DFT results

rhombohedral YSc(BO$_{3}$)$_{2}$ in R-3 by r2SCAN meta-GGA => unit cell volume (hexagonal axes, 30 atoms) 327.3 Å³, volume per atom 10.91 Å³
rhombohedral Ti$_{3}$Ni$_{4}$ in R-3 by GGA-PBE => unit cell volume (hexagonal axes, 42 atoms) 554.3 Å³
orthorhombic Zr$_{2}$TiPt$_{2}$NiGe$_{3}$ in Imm2 by GGA-PBEsol => unit cell volume (Z = 2) 319.0 Å³
monoclinic BaSrPb$_{2}$Sn$_{2}$ in P2/m by r2SCAN+rVV10 => unit cell volume 208.9 Å³, number of formula units Z 1, volume per atom 34.81 Å³